Al2NP (Pmc21, orthorhombic), substitutional C impurity at the P site, 6.25% C; r2SCAN meta-GGA; lattice constant a: 3.421 Å; lattice constant b: 6.046 Å; lattice constant c: 5.606 Å; mean distance from the doped site to its 4 nearest neighbours: 1.992 Å; change in volume per atom: -1.718 %
melt-quenched amorphous Te0.49Se0.39Si0.12; r2SCAN+rVV10 (remark: a learned potential made the glass; this method failed its lab check; its conductivities tend to be low); Allen-Feldman thermal conductivity (100 K): 0.120 W/(m K); Allen-Feldman thermal conductivity (150 K): 0.124 W/(m K); Allen-Feldman thermal conductivity (200 K): 0.126 W/(m K); Allen-Feldman thermal conductivity (250 K): 0.127 W/(m K); Allen-Feldman thermal conductivity (400 K): 0.128 W/(m K); Allen-Feldman thermal conductivity (500 K): 0.129 W/(m K)
Cs2AgI3 (Pnma, orthorhombic); r2SCAN+rVV10; rms displacement along one axis at 0 K (Cs): 0.053 Å; rms displacement along one axis at 0 K (Ag): 0.057 Å; rms displacement along one axis at 0 K (I): 0.052 Å
SiAsSe3 (R-3, rhombohedral), at 300 K; r2SCAN+rVV10; median speed (heat carriers along the best direction): 1.8 km/s; median lifetime (heat carriers along the best direction): 9.5 ps
Ti2NbRh2Al5 (P4/mbm); r2SCAN meta-GGA; bulk modulus: 157 GPa
tetragonal AlInAs2(100) [zincblende (110)] with a tetragonal InGaP2(112) [zincblende (110)] overlayer, fit 4; r2SCAN+rVV10; work of separation: 1.82 J/m²; shortest distance across: 2.38 Å; interface dipole: -0.04 eV
Rb2CuAuC4 (P4/mmm, tetragonal), 2 + 2 superlattice; r2SCAN+D3(BJ) (remark: doubtful: it includes the strain energy of another functional's geometry); energy of formation: 0.20 eV/atom
PtPuBr6 (C2/m, monoclinic); r2SCAN+rVV10; energy above hull: 88 meV/atom; cohesive energy: 3.38 eV/atom; density: 6.12 g/cm³; formation energy with spin-orbit coupling: -1.036 eV/atom
TaZn2P3 (Cmc21), (100) surface; r2SCAN meta-GGA; surface energy: 0.42 J/m2
monoclinic hafnium oxide (P21/c, monoclinic), defect pair of a substitutional Lu impurity at the Hf site and a substitutional S impurity at the O site; r2SCAN meta-GGA (remark: a level of Lu_Hf–S_O may be missing); binding energy (positive if they attract) (Lu_Hf(-1) + S_O(+4) → Lu_Hf–S_O(+3)): 1.25 eV; binding energy (positive if they attract) (Lu_Hf(-1) + S_O(+2) → Lu_Hf–S_O(+1)): 0.73 eV; binding energy (positive if they attract) (Lu_Hf(-1) + S_O(0) → Lu_Hf–S_O(-1)): 0.17 eV
FeTaNb2Se10 (Pm); r2SCAN+rVV10; states at the Fermi level: 0.29 per eV per atom
ScZr2Cu3Al3(1 3 1) surface (Amm2, orthorhombic), terminated by CuAl over Zr; r2SCAN meta-GGA; work function: 4.40 eV
Mg2HgZn2Se5 (I-4m2, tetragonal), temperature: 300; HSE06 hybrid DFT; lattice thermal conductivity along c at 300 K by the Boltzmann equation in HSE06: 1.30 W/(m K)
LuGa2 (Imma); r2SCAN meta-GGA; absorption of a small sphere in water (400 to 700 nm): 11 μm²/μm³; absorption of a small sphere in water (700 to 1350 nm): 5.6 μm²/μm³
CsPb2PuBr8 (P2/m); r2SCAN+rVV10; energy above hull: 97 meV/atom; cohesive energy: 3.33 eV/atom; density: 5.16 g/cm³; formation energy with spin-orbit coupling: -1.390 eV/atom
ScHfP2 (I41/amd, tetragonal); r2SCAN meta-GGA; states at the Fermi level: 0.34 per eV per atom
Ba2V(BO3)2 (C2/m); r2SCAN+U shifted to the HSE06 gap; refractive index at long wavelengths: 1.85; electronic permittivity: 3.41; refractive index at 589 nm: 1.87; birefringence at long wavelengths: 0.096; birefringence at 589 nm: 0.104; Abbe number: 44
BaPtGa3(0 0 1) surface (I4mm, tetragonal), terminated by a half-occupied layer of Ba over Pt; r2SCAN meta-GGA; work function: 1.91 eV
Sr6Pd2N (P21/c, monoclinic); r2SCAN meta-GGA; net moment: 0.05 μB/atom
KAs (P212121, orthorhombic); r2SCAN and r2SCAN+rVV10; electronic permittivity: 6.52; ionic permittivity: 3.47; refractive index: 2.55; birefringence: 0.744; reflectance below the gap: 0.191; electronic polarisability: 9.43 Å³ per formula unit
GaGeTe3 (Cmc21, orthorhombic); r2SCAN+rVV10; quadrupole coupling size (Ge): 3.98 MHz; highest NQR line (Ge): 0.610 MHz
Nb3Ru4In (R-3m, rhombohedral); r2SCAN meta-GGA; volume: 15.9 Å³/atom
B2 IrAl (Pm-3m, cubic), +0.75% biaxial strain in the (110) plane; r2SCAN-L; density of states within about 0.2 eV of the Fermi level: 0.295 states/eV per atom; mean Fermi velocity: 3.555 10⁵ m/s; energy relative to the unstrained cell: 1.702 meV/atom; mean in-plane stress, positive in tension: 3.016 GPa
C12H20O5 (C2, monoclinic); HSE06 hybrid DFT; calculated band gap: 5.82 eV